Simulation summary

crystal & space group & case & theory & remark & result & experiment \\
\hline
Mn$_2$MoO$_6$ & P$\bar{1}$ & - & r2SCAN+U & - & density 5.00 g/cc; decomposition energy ΔE$_d$ (compound minus competing phases) 15 meV/atom & - \\
LiGaO$_2$ & Pbam & - & r2SCAN+rVV10 & - & density 4.25 g/cc; cohesive energy of the solid 4.83 eV per atom & LiGaO2 (orthorhombic, class 2mm, Pna21): density 4.19 g/cm³ \\
LaIn$_2$Bi$_2$ & Cmcm & - & r2SCAN+rVV10 & - & density 8.85 g/cc & - \\
Zn2AuAlSe4 & R-3m & - & r2SCAN & - & density 6.01 g/cc; decomposition energy ΔE$_d$ (compound minus competing phases) 56 meV/atom; cohesive energy of the solid 3.22 eV per atom & - \\
SrCoAl$_2$ & Cmcm & - & r2SCAN & - & density 4.004 g/cc; average nearest-neighbour interatomic distance 2.605 Å; cell parameter a 4.092 Å; unit-cell edge length b 11.40 Å; length of lattice vector c 7.130 Å; ⟨d$_{NN}$⟩ (Co site, 6-fold coordination) 2.465 Å & - \\
Ca$_3$TiO$_5$ & P4/mbm & - & r2SCAN & - & density 3.57 g/cc; decomposition energy ΔE$_d$ (compound minus competing phases) 56 meV/atom; cohesive energy of the solid 6.09 eV per atom & - \\
LiSbO$_3$ & Pnna & - & r2SCAN & - & density 5.42 g/cc; decomposition energy ΔE$_d$ (compound minus competing phases) -51 meV/atom; cohesive energy of the solid 4.38 eV per atom & - \\
Ni$_{0.7}$B$_{0.3}$ metallic glass & - & - & r2SCAN & a learned potential made the glass & density 8.061 g/cc; average coordination number Z 11.723; avg. bond length 2.330 Å; energy of formation ΔE$_f$ -0.151 eV per atom & - \\
Sb4SiSe7S & R3m & - & HSE06 & - & density 4.922 g/cc; average nearest-neighbour interatomic distance 2.520 Å; cell parameter a 8.052 Å; length of lattice vector c 19.83 Å; average distance from Se to the nearest atom 2.527 Å; average distance from S to the nearest atom 2.109 Å & - \\
a-HfO$_2$-Ta$_2$O$_5$-La$_2$O$_3$ (16.2 mol% Ta$_2$O$_5$ and 13.6 mol% La$_2$O$_3$, balance HfO$_2$) & - & - & r2SCAN+rVV10 & a learned potential made the glass & density 8.42 g/cc & - \\
a-Bi$_2$O$_3$-Ta$_2$O$_5$ (44 mol% Ta$_2$O$_5$, balance Bi$_2$O$_3$) & - & - & r2SCAN+rVV10 & a learned potential made the glass & density 8.31 g/cc & - \\
CoGeNS$_2$ & P$\bar{3}$m1 & - & r2SCAN+rVV10 & - & density 5.00 g/cc; decomposition energy ΔE$_d$ (compound minus competing phases) 152 meV/atom; cohesive energy of the solid 4.26 eV per atom & - \\
PdHfO$_4$ & Pnc2 & - & r2SCAN & - & density 8.47 g/cc; decomposition energy ΔE$_d$ (compound minus competing phases) 74 meV/atom; cohesive energy of the solid 5.69 eV per atom & - \\
a-Sb$_{45}$S$_{31}$Ge$_{18}$Se$_6$ & - & - & r2SCAN+rVV10 & a learned potential made the glass & density 4.79 g/cc & - \\
Ca$_2$Sb$_2$O$_7$ & P2$_1$ & - & r2SCAN & - & density 5.124 g/cc; average nearest-neighbour interatomic distance 2.012 Å; cell parameter a 7.664 Å; unit-cell edge length b 5.519 Å; length of lattice vector c 13.49 Å; cell angle beta (conventional cell) 98.19 ° & - \\
Sc$_4$Se$_3$S & R$\bar{3}$m & - & r2SCAN+rVV10 & - & density 4.77 g/cc; decomposition energy ΔE$_d$ (compound minus competing phases) 42 meV/atom; cohesive energy of the solid 5.41 eV per atom; N(E$_F$) 0.54 per eV per atom & - \\
Ba$_2$YGaTe$_5$ & Cmc2$_1$ & - & r2SCAN & - & density 5.44 g/cc; decomposition energy ΔE$_d$ (compound minus competing phases) 7 meV/atom; cohesive energy of the solid 4.04 eV per atom & - \\
a-Te$_{76}$Ge$_{24}$ & - & - & r2SCAN+rVV10 & a learned potential made the glass & density 5.318 g/cc; E-modulus 18.153 GPa; average coordination number Z 2.557; avg. bond length 2.695 Å; energy of formation ΔE$_f$ 0.074 eV per atom & - \\
Heusler ScCu$_2$In & Fm$\bar{3}$m & -2% biaxial strain parallel to (001) & r2SCAN & - & density 7.511 g/cc; average nearest-neighbour interatomic distance 2.742 Å; minimum first-shell distance around In 2.742 Å; longest In–X distance (X = first-shell neighbor) 2.742 Å; strain perpendicular to the (001) plane 2.607 % & - \\
LaY$_2$Ge$_4$ & Immm & - & r2SCAN & - & density 6.21 g/cc; decomposition energy ΔE$_d$ (compound minus competing phases) 24 meV/atom; N(E$_F$) 0.40 per eV per atom & - \\
HfTa$_3$C$_4$ & Pm$\bar{3}$m & - & r2SCAN & - & density 14.02 g/cc; decomposition energy ΔE$_d$ (compound minus competing phases) 11 meV/atom; cohesive energy of the solid 8.39 eV per atom; N(E$_F$) 0.27 per eV per atom & - \\
a-TiO$_2$-Ta$_2$O$_5$-Nb$_2$O$_5$ (13.1 mol% Ta$_2$O$_5$ and 11.9 mol% Nb$_2$O$_5$, balance TiO$_2$) & - & - & r2SCAN+rVV10 & a learned potential made the glass & density 5.06 g/cc & - \\
a-S$_{83}$Si$_{17}$ & - & - & a learned potential & - & density 1.771 g/cc; atomic number density ρ$_0$ 33.991 atoms/nm³; MCN 2.349 & - \\
Ag6Cd3Sb4Se9S3 & R3 & - & r2SCAN & - & density 5.50 g/cc; decomposition energy ΔE$_d$ (compound minus competing phases) 30 meV/atom; cohesive energy of the solid 2.82 eV per atom & - \\
Pt$_4$Se$_3$S$_5$ & Pm & - & rVV10 & - & density 7.803 g/cc; average nearest-neighbour interatomic distance 2.459 Å; cell parameter a 6.359 Å; unit-cell edge length b 3.674 Å; length of lattice vector c 10.90 Å; cell angle beta (conventional cell) 100.3 ° & - \\
Cu$_3$Zn$_3$In & P3m1 & - & r2SCAN & - & density 8.47 g/cc; decomposition energy ΔE$_d$ (compound minus competing phases) 69 meV/atom; cohesive energy of the solid 2.68 eV per atom; N(E$_F$) 0.15 per eV per atom & - \\
a-Se$_{41}$S$_{27}$Ge$_{25}$Sn$_7$ & - & - & r2SCAN+rVV10 & a learned potential made the glass & density 3.798 g/cc; E-modulus 15.277 GPa; average coordination number Z 2.640; avg. bond length 2.364 Å; energy of formation ΔE$_f$ -0.240 eV per atom & - \\
Fe$_3$Ni$_3$Sb$_4$ & P$\bar{3}$m1 & - & r2SCAN+rVV10 & - & density 8.28 g/cc; decomposition energy ΔE$_d$ (compound minus competing phases) 43 meV/atom; cohesive energy of the solid 4.20 eV per atom; N(E$_F$) 0.54 per eV per atom & - \\
CsIr$_2$B$_2$ & Fddd & - & r2SCAN+rVV10 & - & density 10.95 g/cc; decomposition energy ΔE$_d$ (compound minus competing phases) 274 meV/atom; cohesive energy of the solid 5.70 eV per atom; N(E$_F$) 0.27 per eV per atom & - \\
GeTa4Te4 & Pbam & - & r2SCAN+rVV10 & - & density 9.09 g/cc; decomposition energy ΔE$_d$ (compound minus competing phases) 13 meV/atom; cohesive energy of the solid 5.69 eV per atom; N(E$_F$) 0.10 per eV per atom & - \\
HgTi$_2$Te$_4$ & Fd$\bar{3}$m & - & r2SCAN & - & density 6.41 g/cc; decomposition energy ΔE$_d$ (compound minus competing phases) 78 meV/atom; cohesive energy of the solid 3.33 eV per atom; N(E$_F$) 0.41 per eV per atom & - \\
amorphous In61Zn30Sn9 oxide & - & - & r2SCAN+rVV10 & a learned potential made the glass & density 6.589 g/cc; E-modulus 104.795 GPa; average cation coordination 5.254; avg. bond length 2.112 Å; energy of formation ΔE$_f$ -1.713 eV per atom & - \\